CuAu-ordered CuInS$_2$ | GGA-PBE | cell volume V 87.13 Å³ | number of formula units Z 1
hexagonal Zr$_3$Ir$_2$PdZn$_3$ in P$\bar{6}$2m | r²SCAN | cell volume V (9 atoms) 153.5 Å³ | volume per atom 17.06 Å³